trigonal NbSeTe [P-3m1]
functional: LDA
cell volume: 138.7 Å³
number of atoms in the cell: 6

TaW3 [Fm-3m]
functional: PBE
cell volume: 264.8 Å³
number of formula units Z: 4

orthorhombic K2CdFCl3 [Immm]
functional: LDA
cell volume (14 atoms): 334.1 Å³

monoclinic Li5MoO5 [C2/m]
functional: r2SCAN
cell volume (44 atoms): 409.6 Å³

tetragonal MgZnTe2 [P-4m2]
functional: RPBE
cell volume: 132.1 Å³
number of formula units Z: 1

hexagonal NpBr3 [P63/m]
functional: PBEsol
cell volume: 228.5 Å³
number of formula units Z: 2

tetragonal NbRu3Ge2 [P4/mmm]
functional: PBEsol
cell volume (Z = 1): 84.61 Å³

Ti2Ni3 [C2/m]
functional: r2SCAN-L
cell volume (Z = 2): 127.0 Å³